DFT results

Crystal  Symmetry  Case  Functional  Remark  Result
Ce2PuHf3N6  C2/m  -  DFT (r2SCAN)  -  plasma energy 1.67 eV; Fermi velocity vF (rms) 1.56 ×10⁵ m/s; ρλ 30.9 ×10⁻¹⁶ Ω m²; lowest plasma frequency ωp 1.30 eV; largest principal plasma frequency 1.91 eV; resistivity–mean free path product along the best axis 23.5 ×10⁻¹⁶ Ω m²
C26H39Cl2DyN2O4  No. 5  -  r2SCAN+rVV10  4f levels left out  distance to the convex hull 180 meV atom⁻¹; ρ_calc 1.71 g/cm³
PuHfO3  No. 62  -  r2SCAN+U  -  unsigned on-site spin magnetic moment (Pu, w/ SOC) 4.86 μ_B
CsGeBiI6  No. 149  -  hybrid DFT (HSE06)  -  average volume per atom 51.9 Å³ per atom
MnSe2Br  C2/m  -  hybrid DFT (HSE06)  -  theoretical spin-resolved band gap (one channel) 1.93 eV
Bi2O2ICl  No. 99  -  r2SCAN+rVV10  -  Bi–O nearest-neighbor distance 2.32 Å; Bi–Cl nearest-neighbor distance 3.08 Å; Bi–I nearest-neighbor distance 3.35 Å
Y3Co2Ge3  No. 63  -  DFT (r2SCAN)  -  B0 98 GPa
In5P2As3  I-4m2  -  GFN1-xTB (tight binding)  -  B0 59 GPa
a-La18.18Hf18.18O63.64  -  zirconium atom occupying a hafnium site (Zr(Hf))  hybrid DFT (HSE06)  this method failed its lab check; a learned potential made the glass; the carrier often lies away from the defect  standard deviation of the (+1/0) charge transition level above the VBM across sites 0.08 eV
Ti6AgIn5  No. 65  -  DFT (r2SCAN)  -  logarithmic volume derivative of the magnetic moment 0.91; bulk modulus 100 GPa
WMn2P12  No. 15  -  DFT (r2SCAN)  -  B0 155 GPa
Sc2Ge  No. 189  -  DFT (r2SCAN)  -  formation energy from the elements -0.78 eV atom⁻¹
CuAl2-type Ta2Ni  -  platinum atom occupying a nickel lattice site (Pt(Ni)), 1 in 8  MS0  -  density of electronic states g(E) within roughly 0.4 eV on either side of the Fermi level 0.858 states/eV per atom
La4Rh2Pd5  No. 10  -  DFT (r2SCAN)  -  plasma energy 2.77 eV; Fermi velocity vF (rms) 4.39 ×10⁵ m/s; ρλ 29.3 ×10⁻¹⁶ Ω m²; lowest plasma frequency ωp 2.53 eV; largest principal plasma frequency 3.08 eV; resistivity–mean free path product along the best axis 24.0 ×10⁻¹⁶ Ω m²
LiLuSe2  No. 166  -  hybrid DFT (HSE06)  -  theoretical electronic band gap 2.52 eV
CaAgScF6  No. 102  valence-band holes  HSE06 + spin-orbit coupling  The holes are so heavy that they may hop rather than move in bands, which the calculation assumes  max. power factor/τ (T = 300 K) 19 ×10¹⁰ W/(m K² s); max. power factor/τ (T = 600 K) 16 ×10¹⁰ W/(m K² s); max. power factor/τ (T = 900 K) 12 ×10¹⁰ W/(m K² s)
CsGdAuTe3  No. 63  -  r2SCAN+rVV10  -  formation energy from the elements -1.08 eV atom⁻¹
Cr2ZrO8  No. 164  mobile electrons  HSE06 + spin-orbit coupling  -  Seebeck coefficient at 900 K and a carrier concentration of 1e+18 cm⁻³ -758 μV/K; Seebeck coefficient at 900 K and a carrier concentration of 1e+19 cm⁻³ -559 μV/K; Seebeck coefficient at 900 K and a carrier concentration of 1e+20 cm⁻³ -362 μV/K; Seebeck coefficient at 900 K and a carrier concentration of 1e+21 cm⁻³ -174 μV/K
Ag2GeO3 (silver metagermanate)  No. 36  -  DFT (r2SCAN)  -  mean ε∞ 5.27
copper aluminate spinel  -  migration of the copper vacancy, ion charge: 2, path: the easiest  r2SCAN on a learned potential's paths  -  migration energy ΔEm 0.54 eV
Ba8PdAu2N  No. 65  -  DFT (r2SCAN)  -  product of resistivity and electron mean free path along the least favourable axis 52.5 ×10⁻¹⁶ Ω m²
NaPbFeO4  No. 26  -  r2SCAN+U  -  Fe–O nearest-neighbor distance 1.99 Å; Pb–O nearest-neighbor distance 2.16 Å; Na–O nearest-neighbor distance 2.43 Å
Mn2CuZn9  No. 2  -  DFT (r2SCAN)  -  magnetic moment per atom 0.00 μ_B/atom
LaCu11Ga  No. 12  -  DFT (r2SCAN)  -  average QTAIM charge of La 1.53 e; average QTAIM charge of Cu -0.14 e; average QTAIM charge of Ga 0.04 e